formula; symmetry; case; theory; remark; formation energy per atom [eV per atom]
Na4TiO4; P-1; -; DFT-PBE; -; -2.02
YBi2Te; Cmcm; -; rev-vdW-DF2; -; -0.70
full-Heusler LuPd2Pb; -; -; DFT-r2SCAN; -; -0.72
AuCuSn2; P-3m1; -; DFT-PBE; -; -0.12
cubic perovskite RbPbCl3; Pm-3m; -; DFT-PBE; -; -1.51
SrAg2ZrF8; I4/mmm; -; DFT-r2SCAN; -; -3.12
LaAlH6; R-3m; -; DFT-r2SCAN; -; -0.43
CdFeO3; P-1; -; r²SCAN+U; -; -1.31
Ti2TaC3; Immm; -; DFT-r2SCAN; -; -0.95
MgCdSe2; R-3m; -; PW91; -; -0.87
Tl2ZnI4; I-42m; -; r²SCAN+rVV10; -; -0.70
TiSnO3; R-3; -; DFT-r2SCAN; -; -2.56
HgInAsSe; P-4m2; -; DFT-PBE; -; -0.20
ThOI; R-3m; -; r²SCAN+rVV10; -; -2.74
Y2MgCBr4; P-3m1; -; r²SCAN+rVV10; -; -1.61
SrMgAsH; P3m1; -; DFT-HSE06; -; -0.88
LuTeF7; Cmme; -; r²SCAN+D4; -; -3.14
NaSn2F5; P-1; -; r²SCAN+rVV10; -; -2.59
Cs2Mg3Se4; Ibam; no spin; DFT-PBE; -; -1.31
Th2Tl; I4/mcm; -; DFT-r2SCAN; -; -0.17
In3AlN4; P3m1; -; SCAN; -; -0.40
(H3O)Cs2HSeO4(SeO4)·H2O; P1; -; DFT-r2SCAN; -; -1.14
AlTaC2; R-3m; -; DFT-PBE; -; -0.15
CeTh3; Pm-3m; -; DFT-PBE; -; 0.00
YbInGa; P6_3mc; -; BEEF-vdW; -; -0.42
RaGa2Ge2; I4/mmm; -; r²SCAN+rVV10; -; -0.36
V4Ga2PN; P-6m2; 2 + 2 superlattice; DFT-PBEsol; doubtful: it includes the strain energy of another functional's geometry; -0.58
NaScAg2AsP; P321; -; PET-MAD-S 1.6 (machine-learned potential); -; -0.64
Li7N2Cl; Cmmm; -; r²SCANh; -; -0.70
CsLuCd3S5; R3m; -; DFT-r2SCAN; -; -1.31
NiZn; I41/amd; -; DFT-r2SCAN; -; -0.16
Cs2SiAsP; P-1; -; r²SCAN+rVV10; -; -0.63